According to PBEsol+DMFT, Ir2CoNi [C2/m] (+1.5% uniaxial strain along [100]) has a highest long-lived on-site d-electron moment in the paramagnetic (PM) phase of 0.844 μ_B, a max. instantaneous d moment of 1.649 μ_B and a mass enhancement factor of 1.769.